Computed values

formula & space group & case & theory & coherence length without defects in r2SCAN, with any correction for spin-orbit coupling [nm] & spread of the superconducting gap over the Fermi surface in r2SCAN, with any correction for spin-orbit coupling [%] & product of λ and the phonons' mean square energy in r2SCAN, with any correction for spin-orbit coupling [meV²] \\
\hline
1T-RhTe2 & P-3m1 & spin-orbit: if heavy & Eliashberg theory (on r2SCAN's linear response, with PBEsol's spin-orbit correction) & 160 & 38 & 123 \\